Calculated properties

Calculations on CaPt4Si2 [P42/mnm] with r²SCAN yield a nearest neighbours (Pt–Si) of 2.46 Å and a nearest neighbours (Ca–Si) of 2.97 Å.
With r2SCAN+rVV10, from the optical spectrum, we obtain for Ca<sub>3</sub>Sb<sub>2</sub>O [Cmcm] a plasma energy of the free electrons of 4.75 eV.
With r²SCAN, we obtain for Ba<sub>2</sub>Cu<sub>2</sub>Sn [C2/c] a quadrupole coupling size (Cu) of 47.9 MHz, a highest NQR line (Cu) of 24.6 MHz, a field gradient Vzz (Sn) of 8.03 ×10²¹ V/m² and a field gradient's asymmetry (Sn) of 0.31.
With r²SCAN, we obtain for Hf<sub>2</sub>Ti<sub>3</sub>P<sub>2</sub> [C2/m] a plasma frequency of 1.95 eV, a rms Fermi velocity of 1.97 ×10⁵ m/s, a resistivity times mean free path of 29.1 ×10⁻¹⁶ Ω m², a lowest plasma frequency of 1.75 eV, a highest plasma frequency of 2.10 eV and a resistivity times mean free path along best axis of 25.7 ×10⁻¹⁶ Ω m².
With r²SCAN, we obtain for Ti<sub>3</sub>InO [Pm-3m] a shear modulus of 83.0 GPa, a Young's modulus of 208 GPa, a Poisson ratio of 0.25, a density of 6.14 g/cm³, a hydrostatic bulk modulus of 138 GPa and a universal anisotropy index of 0.00.
With r²SCAN, we obtain for SrCuIn<sub>4</sub> [Cmcm] a nearest neighbours (Cu–In) of 2.65 Å, a nearest neighbours (In–In) of 2.98 Å and a nearest neighbours (Sr–In) of 3.33 Å.
With r2SCAN with HSE06 band edges, we obtain for B on Si's site in BaSiF6 [R-3m] an emission width at 300 K (electron capture at charge 0) of 0.82 eV.
Calculations on Zr<sub>6</sub>Fe<sub>2</sub>Pd [Immm] with r²SCAN yield a volume of 19.5 Å³/atom.
With r2SCAN+rVV10, we obtain for Ti<sub>2</sub>Se<sub>2</sub>S [R-3m] a nearest neighbours (Ti–S) of 2.46 Å and a nearest neighbours (Ti–Se) of 2.55 Å.
With r²SCAN, we obtain for Ca<sub>4</sub>ZrTa<sub>3</sub>N<sub>8</sub> [R-3m] an electrons per atom (filled shells, Zr 4d) of 2.2, a band centre from the Fermi level (filled shells, Zr 4d) of -4.72 eV, an electrons per atom (filled shells, Ta 5d) of 2.9, a band centre from the Fermi level (filled shells, Ta 5d) of -4.83 eV, an electrons per atom (filled shells, N 2p) of 4.4 and a band centre from the Fermi level (filled shells, N 2p) of -4.59 eV.
With r²SCAN, we obtain for YAsO [Imm2] a field gradient Vzz (Y) of 4.78 ×10²¹ V/m², a field gradient's asymmetry (Y) of 0.09, a field gradient Vzz (O) of 0.62 ×10²¹ V/m², a field gradient's asymmetry (O) of 0.11, a quadrupole coupling size (O) of 0.384 MHz and a highest NQR line (O) of 0.115 MHz.
With r²SCAN, we obtain for Au<sub>2</sub>Sn<sub>3</sub> [P6<sub>3</sub>/mmc] (remark: metallic, and in good metals electrons carry most of the heat) a bulk over shear modulus of 4.79, a longitudinal sound speed of 3.13 km/s, a transverse sound speed of 1.27 km/s, a mean sound speed of 1.43 km/s, a Debye temperature of 147 K and a minimum lattice thermal conductivity of 0.38 W/(m K).
Calculations on TiMo<sub>3</sub>SSe<sub>7</sub> [Cm] (at 4 GPa) with rev-vdW-DF2 yield a density of states within about 0.4 eV of the Fermi level of 0.350 states/eV per atom.
Calculations on La3AgZn3 [Imm2] with r²SCAN yield a field gradient Vzz (Ag) of 15.5 ×10²¹ V/m² and a field gradient's asymmetry (Ag) of 0.30.
With r2SCAN+rVV10, we obtain for tetragonal CoPt(001) grown on monoclinic gallium oxide (100) (remark: this method failed a lab check: work of separation) a work of separation of 1.26 J/m².
With r2SCAN+rVV10, we obtain for C<sub>4</sub>H<sub>9</sub>B<sub>5</sub>La<sub>2</sub>O<sub>15</sub> [Cc] an electrons per atom (filled shells, La 5d) of 1.0, a band centre from the valence band top (filled shells, La 5d) of -2.95 eV, an electrons per atom (filled shells, La 4f) of 0.2, a band centre from the valence band top (filled shells, La 4f) of -1.95 eV, an electrons per atom (filled shells, H 1s) of 0.5 and a band centre from the valence band top (filled shells, H 1s) of -4.47 eV.
Calculations on PdAuZn6 [P4/mmm] with r²SCAN yield a permittivity at 633 nm (ε1) of -19 and a permittivity at 633 nm (ε2) of 15.
Calculations on VFe14Si [Cmmm] with r²SCAN yield an electrons per atom (filled shells, V 3d) of 3.9, a band centre from the Fermi level (filled shells, V 3d) of -2.71 eV, an electrons per atom (filled shells, Fe 3d) of 6.8, a band centre from the Fermi level (filled shells, Fe 3d) of -2.47 eV, an electrons per atom (filled shells, Si 3p) of 3.4 and a band centre from the Fermi level (filled shells, Si 3p) of -4.58 eV.
With r²SCAN, we obtain for Sc<sub>5</sub>RhAg<sub>4</sub> [P4/mmm] (remark: metallic, and in good metals electrons carry most of the heat) a bulk over shear modulus of 3.09, a longitudinal sound speed of 4.63 km/s, a transverse sound speed of 2.20 km/s, a mean sound speed of 2.47 km/s, a Debye temperature of 275 K and a minimum lattice thermal conductivity of 0.70 W/(m K).
With r²SCAN, we obtain for Sc<sub>2</sub>CrFe<sub>3</sub> [P6<sub>3</sub>/mmc] a unscreened plasma energy of free electrons of 3.09 eV, a lowest plasmon of 14.80 eV, a sunlight absorbed by an opaque piece of 41 %, a daylight through a 10 nm film of 23 %, a width of hyperbolic range of 0.00 eV and a mean interband ε2 from 800 to 2500 nm of 39.
With HSE, we obtain for a N<sub>O</sub> center in La<sub>3</sub>YO<sub>6</sub> [R-3] (Wyckoff position 18f (0.03, 0.21, 0.41)) (remark: further charges may be stable) a transition level above valence band (+2/0) of 1.72 eV, a transition level below conduction band (+2/0) of 3.66 eV, a transition level above valence band (0/-1) of 2.30 eV and a transition level below conduction band (0/-1) of 3.08 eV.
Calculations on holes in Sr<sub>2</sub>Mg(BO<sub>3</sub>)<sub>2</sub> [R-3m] with HSE06 + SOC yield a Seebeck coefficient at 300 K (doping 1e+18 per cm³) of 547 μV/K, a Seebeck coefficient at 300 K (doping 1e+19 per cm³) of 350 μV/K, a Seebeck coefficient at 300 K (doping 1e+20 per cm³) of 166 μV/K and a Seebeck coefficient at 300 K (doping 1e+21 per cm³) of 47 μV/K.
With r²SCAN, we obtain for Ti<sub>2</sub>MoVN<sub>4</sub> [P3m1] a magnetic moment of 0.21 μB/atom.
Calculations on MgSnAsSb [R3m] with PET-OMat-S (machine-learned potential) yield a lowest optical phonon at the zone centre (negative if imaginary) of 43.70 cm⁻¹, a mean lattice thermal conductivity at 300 K of 8.667 W/(m K), a lattice thermal conductivity across the c axis at 300 K of 10.82 W/(m K), a lattice thermal conductivity along the c axis at 300 K of 4.349 W/(m K) and a mean lattice thermal conductivity at 300 K with a single isotope of each element of 8.888 W/(m K).